When In3Se2S2 (R-3m, No. 166) is calculated with G0W0@r²SCAN, the reduction in band dispersion at E_F by G₀W₀ corrections to r²SCAN is -2 %, the G0W0 occupied bandwidth (r2SCAN starting point) is 7.65 eV and the Z(E_F) from r2SCAN-based G0W0 is 0.687.